Simulation summary

r2SCAN predicts that C2CsS6Sc (space group R-3, rhombohedral) has a unit cell volume (hexagonal axes, Z = 3) of 797.9 Å³.
r2SCAN gives ordered Mg0.5Cd0.5 (space group Pm-3m, cubic) a unit cell volume (2 atoms) of 41.90 Å³ and a volume per atom of 20.95 Å³.
r2SCAN+D3(BJ) predicts that AtCa3I5 (space group R3, rhombohedral) has a unit cell volume (hexagonal axes, Z = 3) of 1107 Å³.
r2SCAN predicts that AsBiCa2O6 (space group Cmc21, orthorhombic) has a unit cell volume of 587.6 Å³ and a number of atoms in the cell of 40.
r2SCAN gives BGa2P3 (space group Imm2, orthorhombic) a unit cell volume (Z = 2) of 204.7 Å³.
PBEsol predicts that Co5Ir3Ru4 (space group C2, monoclinic) has a unit cell volume (Z = 2) of 292.5 Å³.
r2SCAN+rVV10 predicts that CdO3PbZn (space group P4mm, tetragonal) has a unit cell volume (Z = 2) of 189.4 Å³ and a volume per atom of 15.78 Å³.
MACE-MPA-0 (machine-learned potential) gives AlCN3Ta3 (space group Pmm2, orthorhombic) a unit cell volume of 84.58 Å³ and a number of formula units Z of 1.